DFT results

GGA-PBEsol run on Pd6MnNiS8 [P2/m] finished: unit cell volume (Z = 1) = 265.6 Å³